Calculated properties

When Fe3At8 (C2/m) is calculated with r²SCAN+rVV10, the E above hull is 12 meV atom⁻¹, the calculated density is 7.10 g cm⁻³ and the ΔH_f (incl. SOC) is -0.011 eV per atom.